r2SCAN run on Hf2Pd3Ag in P4mm, No. 99 finished: wavenumber of the lowest-lying optical phonon at the Brillouin zone centre (negative if imaginary) = 77.12 cm-1
DD-RSH-CAM run on Li2(OH)I in Pnma, I vacancy finished: charge-state transition level (0/+1) referenced to the VBM = 5.27 eV, charge-state transition level (0/+1) under the CBM = 2.07 eV, charge-state transition level (-1/0) referenced to the VBM = 6.25 eV, charge-state transition level (-1/0) under the CBM = 1.08 eV
HSE06 run on CaCu6Sb4 in P3, No. 143, neutral Ca_Sb center (9-fold site), 33-atom cell, μ_i = μ_i(pure element) (remark: doubtful: it includes the strain energy of another functional's geometry) finished: E_form = -1.2 eV
r2SCAN+rVV10 run on cesium hexachloroplumbate(IV) in Fm-3m, No. 225 finished: ΔH_f = -1.7 eV/atom
r2SCAN run on CaH2P4O12 in P21/c finished: average second-order on-site IFC of Ca atoms = 143 N/m, average second-order on-site IFC of H atoms = 186 N/m, average second-order on-site IFC of P atoms = 1048 N/m, average second-order on-site IFC of O atoms = 413 N/m
r2SCAN run on Ag3SeF in R3 finished: density of states effective mass for electrons = 0.51 m0, effective conduction band density of states (300 K) = 9.2e+18 per cm³, energy distance from the lowest conduction band to the next = 3.16 eV, effective hole mass = 0.80 m0, valence band DOS mass = 4.5 m0, effective density of states at the valence band edge at 300 K = 2.4e+20 per cm³
r2SCAN+D3(BJ)-ATM run on K2MgSiS4 in I-42m, No. 121 finished: electron band mass = 0.59 m0
r2SCAN run on SrMgIn in Pnma, No. 62 finished: 450 nm reflectance = 53 %, 550 nm reflectance = 58 %, 633 nm reflectance = 63 %, 650 nm reflectance = 63 %
r2SCAN run on Ti3O in Cmmm, No. 65 finished: ΔH_f = -1.5 eV/atom
Boltzmann equation in r2SCAN+rVV10 run on parawollastonite-type cadmium metasilicate, temperature: 300 finished: lowest directional κ_L at 300 K (r2SCAN, phonon BTE) = 1.59 W/m-K, lattice thermal conductivity anisotropy ratio κ_max/κ_min at 300 K (BTE, r2SCAN) = 1.52, mean phonon Γ/ω (r2SCAN+vdW, 300 K) = 3.6 %, off-diagonal share of the phonon thermal conductivity at 300 K (r2SCAN including dispersion interactions) = 32 %
r2SCAN run on Ca2Pt4ZnSn3 in P-4m2, No. 115 finished: DOS at the Fermi level = 0.54 per eV per atom
r2SCAN run on HfPt7 in I4/mmm, No. 139 finished: interband ε_2 averaged over 800–2500 nm = 63
r2SCAN+rVV10 run on orthorhombic Ti3B4(001) on top of tetragonal ZnSnAs2(101) finished: minimum interfacial distance = 2.16 Å, interfacial dipole shift = -0.71 eV
r2SCAN+rVV10 run on B2 YAg(100) on top of cubic Ir(100) finished: work of separation = 4.90 J m⁻², minimum interfacial distance = 2.52 Å, contact potential V_c = -2.42 eV
r2SCAN+U run on Sr3FeSbO7 in I4mm, No. 107 finished: average Bader volume per Sr atom = 16.7 Å3, average Bader volume per Fe atom = 7.6 Å3, average Bader volume per Sb atom = 8.5 Å3, average Bader volume per O atom = 14.1 Å3
r2SCAN run on Cs2MgSnTe4 in I-42m, No. 121, (100) surface, slab thickness = 13.6 Å finished: surface ionization potential = 5.5 eV